First-principles data

GdPS [Pnma]; r²SCAN; computed least direct gap slope with log volume 1.58 eV; log moment slope with log volume 0.02; hydrostatic bulk modulus 82.5 GPa